Computed values

1. MgPtSn (F-43m): DFT-LDA elastic constant C44 37.34 GPa, Poisson's ratio (Hill average) 0.351, longitudinal speed of sound in a polycrystal 4.124 km/s, transverse speed of sound in a polycrystal 1.975 km/s, elastic Debye temperature 242.8 K
2. cubic BeZn3S4 (P-43m): DFT-LDA elastic constant C44 57.95 GPa, Poisson's ratio (Hill average) 0.294, longitudinal speed of sound in a polycrystal 6.064 km/s, transverse speed of sound in a polycrystal 3.275 km/s, elastic Debye temperature 420.8 K
3. NiCuAl2 (I-4m2): HSE06 hybrid DFT elastic constant C44 79.52 GPa
4. cubic KAg3ZrSe4 (P-43m): GGA-PBEsol elastic constant C44 0.49 GPa, Poisson's ratio (Hill average) 0.453